[r²SCAN] Au2Cs3Br (space group #123), (110) surface plane, 8.9 Å slab: surface electron affinity = 1.8 eV
[DFT-LDA] HgSnSe2, sheet, parallel bilayer, Se-on-Se stacking (remark: doubtful): electron affinity = 4.4 eV
[r²SCAN] Mg3WO6 (space group P21/c), (001) surface, 11.3 Å film: surface electron affinity = 2.6 eV
[HSE] CoCl2·H2O (space group #33), (010) surface plane, outermost layer H, subsurface O, from the bulk band edges: surface electron affinity = 3.0 eV
[HSE] Bi2S3O12 (space group #148), (0001) surface plane, outermost layer BiO3, subsurface S3O3, from the bulk band edges: surface electron affinity = 2.5 eV
[HSE] BaSrSn (space group Pnma), (101) surface, ending in BaSn over Ba, from the bulk band edges: surface electron affinity = 2.3 eV
[r²SCAN+U] La3VO8H3 (space group #11), (001) surface plane, outermost layer 2 O, subsurface OH3, from the bulk band edges: surface electron affinity = 1.8 eV
[HSE] Sr2O2F2 (space group #12), (110) surface plane, outermost layer SrF, subsurface O, from the bulk band edges: surface electron affinity = 1.4 eV
[r²SCAN] ZnCuYAs2 (space group #156), (10-12) surface plane, outermost layer As, subsurface YCu, from the bulk band edges: surface electron affinity = 3.7 eV
[HSE12s+SOC] Ga5P4Sb (space group I-4), (100) surface, 13.2 Å film: surface electron affinity = 3.4 eV
[r²SCAN+rVV10] CdMg2Se3 (space group #9), (33-1) surface plane, outermost layer CdMg2Se3, subsurface CdMg2Se3, from the bulk band edges: surface electron affinity = 4.0 eV
[r²SCAN] AgAsS (space group #62), (101) surface plane, outermost layer S, subsurface Ag, from the bulk band edges: surface electron affinity = 4.6 eV
[r²SCAN+U] ilmenite-type TiNiO3, (0001) surface plane, outermost layer Ni, subsurface 3 O, from the bulk band edges: surface electron affinity = 2.4 eV
[r²SCAN+rVV10] CrO2F2 (space group #14), (100) surface plane, outermost layer O, subsurface O and Cr, from the bulk band edges: surface electron affinity = 6.3 eV
[HSE] CrRb2F5 (space group #62), (101) surface plane, outermost layer Rb, subsurface 2 F, from the bulk band edges: surface electron affinity = 1.0 eV
[r²SCAN+U] CoAgPO4 (space group #2), (100) surface plane, outermost layer O, subsurface O and AgP, from the bulk band edges: surface electron affinity = 4.3 eV
[HSE] Ca6Te5Se (space group #12), (10-1) surface plane, outermost layer Ca, subsurface Ca4Te5Se, from the bulk band edges: surface electron affinity = 2.6 eV
[r²SCAN] PbLi8O6 (space group #148), (0001) surface plane, outermost layer 3 Li, subsurface 3 O, from the bulk band edges: surface electron affinity = 1.2 eV
[r²SCAN] SnCu3Cs2F12 (space group #166), (0001) surface plane, outermost layer Cs, subsurface 3 F, from the bulk band edges: surface electron affinity = 4.9 eV
[HSE] Mn2Ca3O6 (space group #139), (101) surface plane, outermost layer MnO, subsurface O, from the bulk band edges: surface electron affinity = 2.1 eV
[HSE] FeSbS (space group P21/c), (100) surface, ending in Sb over Fe, from the bulk band edges: surface electron affinity = 3.9 eV
[r²SCAN+rVV10] SnCdAg2SeS3 (space group #8), (11-2) surface plane, outermost layer Ag, subsurface S, from the bulk band edges: surface electron affinity = 5.3 eV
[r²SCAN] SnLiRbF6 (space group #149), (11-20) surface plane, 8.1 Å slab: surface electron affinity = 4.0 eV
[HSE] NiCu4Si2S7 (space group #1), (-111) surface plane, outermost layer Cu, subsurface S and SiS, from the bulk band edges: surface electron affinity = 4.5 eV
[r²SCAN] IrCaSr2O6 (space group #14), (10-1) surface plane, outermost layer O, subsurface O and O, from the bulk band edges: surface electron affinity = 4.8 eV
[GGA-PBEsol] Ga2CdGeO6 (space group #15), (001) surface plane, 5.2 Å slab: surface electron affinity = 5.1 eV
[r²SCAN+rVV10] C2H4LiO5P (space group P21/c), (001) surface, ending in H over H (out of HO), O (out of HO), H, C, half a plane of O, P, half a plane of O, C, H (out of HO), O (out of HO), LiO and H, from the bulk band edges: surface electron affinity = 1.4 eV
[r²SCAN] Li8SiO6 (space group #185), (10-10) surface plane, outermost layer Li, subsurface LiO, from the bulk band edges: surface electron affinity = -0.5 eV
[HSE] CaSnO3 (space group Imma), (101) surface, ending in Ca over 2 O, from the bulk band edges: surface electron affinity = 1.9 eV
[r²SCAN+rVV10] C2H10F10N2Np2 (space group #15), (10-1) surface plane, outermost layer F (out of H2F), subsurface F, 2 H (out of H2F) and F, from the bulk band edges: surface electron affinity = 4.8 eV
[r²SCAN] LuRu3O9 (space group P21/m), (001) surface, ending in O over 2 Ru, from the bulk band edges: surface electron affinity = 5.1 eV
[HSE] InCuSiTe4 (space group #82), (001) surface plane, outermost layer Si, subsurface 2 Te, from the bulk band edges: surface electron affinity = 3.9 eV